Simulation summary

compound & symmetry & system & experiment & functional & remark & result \\
\hline
KYO2 & R-3m & - & - & LAK & - & ρ 4.08 g/cc \\
Zr$_{6}$Hf$_{5}$N$_{15}$ & C2/m & - & - & r²SCAN & - & ρ 7.81 g/cc; energy relative to competing phases 79 meV atom⁻¹; cohesive energy of the solid 7.04 eV atom⁻¹; electronic DOS g(E$_{F}$) 0.28 per eV per atom \\
SnGdBa$_{35}$Ge$_{15}$O$_{4}$ & Pm & - & - & r²SCAN & - & ρ 5.11 g/cc; energy relative to competing phases 56 meV atom⁻¹; cohesive energy of the solid 3.57 eV atom⁻¹; electronic DOS g(E$_{F}$) 0.04 per eV per atom \\
BeCoB & P-62m & - & - & r²SCAN & - & ρ 5.65 g/cc; cohesive energy of the solid 5.13 eV atom⁻¹; electronic DOS g(E$_{F}$) 0.271 per eV per atom \\
Sn$_{7}$Ni$_{2}$Nd$_{3}$ & Cmmm & - & - & r²SCAN & - & ρ 7.96 g/cc; energy relative to competing phases 21 meV atom⁻¹; electronic DOS g(E$_{F}$) 0.29 per eV per atom \\
LaNiRhGaAs & P4/nmm & - & - & r²SCAN & - & ρ 8.25 g/cc \\
PaCoC2 & P4/nmm & - & - & r²SCAN & - & ρ 11.42 g/cc; energy relative to competing phases -4 meV atom⁻¹; cohesive energy of the solid 6.88 eV atom⁻¹; electronic DOS g(E$_{F}$) 0.53 per eV per atom \\
LaNa$_{2}$SbS$_{4}$ & C2 & - & - & r²SCAN+rVV10 & - & ρ 3.75 g/cc; energy relative to competing phases 0 meV atom⁻¹; cohesive energy of the solid 4.17 eV atom⁻¹ \\
Ti7Mn8Al & Pm-3m & - & - & r²SCAN & - & ρ 6.02 g/cc; cohesive energy of the solid 4.05 eV atom⁻¹; electronic DOS g(E$_{F}$) 0.75 per eV per atom \\
Ir$_{4}$Mn & I4/m & - & - & r²SCAN & - & ρ 19.52 g/cc; energy relative to competing phases 17 meV atom⁻¹; cohesive energy of the solid 6.54 eV atom⁻¹; electronic DOS g(E$_{F}$) 0.77 per eV per atom \\
Pd4H3 & Pm-3m & - & - & LDA & - & ρ 11.15 g/cc; energy relative to competing phases 9 meV atom⁻¹; electronic DOS g(E$_{F}$) 0.32 per eV per atom \\
As$_{8}$F$_{2}$Cl$_{18}$ & P-1 & - & - & rev-vdW-DF2 & - & ρ 2.55 g/cc; energy relative to competing phases 87 meV atom⁻¹ \\
Hf$_{3}$Si$_{2}$N$_{2}$ & P6$_{3}$/mmc & - & - & r²SCAN & - & ρ 10.65 g/cc; energy relative to competing phases 287 meV atom⁻¹; cohesive energy of the solid 6.49 eV atom⁻¹; electronic DOS g(E$_{F}$) 0.24 per eV per atom \\
Zn$_{2}$Pt$_{6}$Ni & I4/mmm & - & - & r²SCAN & - & ρ 17.55 g/cc; energy relative to competing phases 12 meV atom⁻¹; cohesive energy of the solid 4.96 eV atom⁻¹; electronic DOS g(E$_{F}$) 0.46 per eV per atom \\
Cs2MoCl6 & Fm-3m & - & - & r²SCAN+U+rVV10 & - & ρ 3.60 g/cc; energy relative to competing phases -61 meV atom⁻¹ \\
tetragonal BaTiO3 & P4mm & - & density 6.017 g/cm³ (theoretical (fully dense) density) & r²SCAN+rVV10 & - & ρ 6.05 g/cc; energy relative to competing phases -47 meV atom⁻¹; cohesive energy of the solid 6.63 eV atom⁻¹ \\
C15 Co$_{2}$Zr & - & -1.6% uniaxial strain along [001] & unstrained Co2Zr (Fd-3m): density 8.46 g/cm³ & r²SCAN & - & ρ 8.726 g/cc; average nearest-neighbor distance ⟨d$_{NN}$⟩ 2.538 angstrom; min. Co–1NN distance 2.406 angstrom; longest Co–neighbour distance in the first coordination sphere 2.431 angstrom; average lateral strain 0.538 % \\
SrCa$_{2}$C$_{3}$O$_{9}$ & P31c & - & - & r²SCAN & - & ρ 2.97 g/cc; energy relative to competing phases 26 meV atom⁻¹; cohesive energy of the solid 6.04 eV atom⁻¹ \\
Cr$_{2}$MnO$_{4}$ & Fd-3m & - & density 4.97 g/cm³ (cubic, 293 K) & r²SCAN+U & - & ρ 4.91 g/cc; energy relative to competing phases -46 meV atom⁻¹ \\
Al$_{4}$Pt$_{3}$Sr$_{2}$Si & P-4m2 & - & - & r²SCAN & - & ρ 7.55 g/cc \\
ZnBeSi$_{2}$Sb$_{4}$ & I-4 & - & - & r²SCAN & - & ρ 4.933 g/cc; average nearest-neighbor distance ⟨d$_{NN}$⟩ 2.518 angstrom; a-axis length 5.933 angstrom; c-axis length 11.81 angstrom; mean bond length between the Sb site and its 4 nearest neighbours 2.566 angstrom \\
ReWCaKO$_{8}$ & I4$_{1}$/a & - & - & r²SCAN & - & ρ 5.35 g/cc; energy relative to competing phases 38 meV atom⁻¹; cohesive energy of the solid 5.86 eV atom⁻¹ \\
amorphous Si54Al26B20 oxynitride with 35% N & - & - & - & r²SCAN+rVV10 & a learned potential made the glass & mass density 2.618 g/cc; E 121.977 GPa; mean cation coordination number 3.876; average bond length d$_{avg}$ 1.683 angstrom; per-atom formation energy -2.197 eV atom⁻¹ \\
CrNa$_{2}$O$_{4}$ & Cmcm & - & density 2.71 g/cm³ (orthorhombic), cohesive energy 2950.1 kJ/mol (enthalpy of atomisation at 298 K) & r²SCAN & - & ρ 2.86 g/cc; energy relative to competing phases -134 meV atom⁻¹; cohesive energy of the solid 4.49 eV atom⁻¹ \\